Formula & Symmetry & Case & Theory & Remark & ΔE$_{sub}$ [eV] \\
\hline
Zr4RhCu3 & R-3m & Au substituting for Rh, 1 in 4 & DFT-PBEsol & - & 0.7 \\
Ga$_{3}$FeSc & No. 221 & Zn substituting for Ga (Zn$_{Ga}$) (10-fold site), 1 out of 18 & DFT-PBEsol & - & 0.4 \\
Ni$_{3}$PtSi$_{5}$ & No. 156 & Pd substituting for Ni (Pd$_{Ni}$) (next to 1 Pt and 7 Si), 1 out of 12 & DFT-PBEsol & - & 0.4 \\
Ir$_{3}$Ru$_{3}$W$_{2}$ & No. 187 & Ta substituting for W (Ta$_{W}$) (site 1 of 2), 1 out of 6 & r2SCAN+rVV10 & doubtful: it includes the strain energy of another functional's geometry & -0.8 \\